formula	space group	case	theory	remark	formation energy with the Fermi level at midgap [eV]
CdSbP	C2	As on P's site, in the growth that favours it most	r2SCAN+rVV10 with HSE06 band edges	-	-0.07
ordered ZnSn₀.₅Si₀.₅As₂	I4̄	silicon on the tin site, at the chemical potential limit most favorable to the defect	r2SCAN with HSE06 band edges	-	0.11
BrO₄Y₃	Cmcm	oxygen vacancy defect, 4c site at fractional coordinates (0, 0.57, 0.25), growth optimized for forming this defect	r2SCAN with HSE06 band edges	-	-0.88
GaLaO₅Sr₂	Fmmm	lithium-for-strontium substitution, 8g (0.17, 0, 0), in the defect's most favourable growth limit	r2SCAN with HSE06 band edges	-	-0.18
cadmium sulphide	P6₃mc	chlorine-for-sulfur substitution, at (0, 0, 0.13) on Wyckoff site 2a, growth optimized to form this defect	r2SCAN+rVV10 with HSE06 band edges	-	-0.18
BiSe2	C2/m	Sb on Se's site, site 4i at 0.42 0 0.04, in the growth that favours it most	r2SCAN+rVV10 with HSE06 band edges	further charges may be stable	1.18
LiMo₄Nd₂O₁₆Tl	C2/c	hydrogen interstitial, at the chemical potential limit most favorable to the defect	r2SCAN with HSE06 band edges	-	0.51
MgCd2Se2S	Cmc21	interstitial H, in the growth that favours it most	r2SCAN+rVV10 with HSE06 band edges	-	1.51
As₃SbSe₆	P2₁/m	antimony on the arsenic site, Wyckoff site 2e at 0.91, 0.25, 0.15, growth conditions giving the lowest defect formation energy	r2SCAN+rVV10 with HSE06 band edges	-	-0.01
ordered Cd₀.₇₅Zn₀.₂₅S	P4̄3m	fluorine-for-sulfur substitution, at the chemical potential limit most favorable to the defect	r2SCAN with HSE06 band edges	-	0.28
ordered MgTe₀.₅Se₀.₅	P3m1	hydrogen interstitial, at the chemical potential limit most favorable to the defect	r2SCAN+rVV10 with HSE06 band edges	-	2.03
K3(CO3)F	R-3c	F on O's site, in the growth that favours it most	r2SCAN with HSE06 band edges	-	2.02
As₂BaO₈Zn₂	P2₁/c	arsenic on the zinc site, Wyckoff site 4e at 0.43, 0.08, 0.72, growth conditions giving the lowest defect formation energy	r2SCAN with HSE06 band edges	further charges may be stable	1.05
alpha-tin monoselenide	Pnma	tin vacancy defect, at the chemical potential limit most favorable to the defect	r2SCAN+rVV10 with HSE06 band edges	-	0.55
tetragonal scheelite BVO	I4₁/a	oxygen vacancy defect, at the chemical potential limit most favorable to the defect	r2SCAN with HSE06 band edges	further charges may be stable	-0.48
strontium gallate	P2₁/c	hydrogen interstitial, at the chemical potential limit most favorable to the defect	r2SCAN with HSE06 band edges	-	0.08
AsCdNa	Pnma	interstitial sodium, at the chemical potential limit most favorable to the defect	r2SCAN with HSE06 band edges	-	0.94
F₅GaIn₂	C2/c	tin-for-gallium substitution, at the chemical potential limit most favorable to the defect	r2SCAN+rVV10 with HSE06 band edges	-	0.91
W7MoSe16	P-6m2	Fe on W's site, site 3k at 0.83 0.17 0.5, in the growth that favours it most	r2SCAN+rVV10 with HSE06 band edges	-	1.67
P₃Sr	C2/m	hydrogen interstitial, at the chemical potential limit most favorable to the defect	r2SCAN with HSE06 band edges	further charges may be stable	1.37
Ca₂O₆PtSn	P2₁/c	erbium-for-calcium substitution, at the chemical potential limit most favorable to the defect	r2SCAN with HSE06 band edges	further charges may be stable	0.50
ternary skutterudite Ge₃Ir₂S₃	R3̄	fluorine-for-sulfur substitution, at (0.03, 0.19, 0.83), Wyckoff 18f, defect E_form minimized over allowed chemical potentials	r2SCAN with HSE06 band edges	further charges may be stable	1.89
Al₂La₄O₉	P2₁/c	interstitial lanthanum, at the chemical potential limit most favorable to the defect	r2SCAN with HSE06 band edges	-	-0.77
orthorhombic SiP2	Pbam	N on P's site, site 4h at 0.04 0.88 0.5, in the growth that favours it most	r2SCAN+rVV10 with HSE06 band edges	-	1.14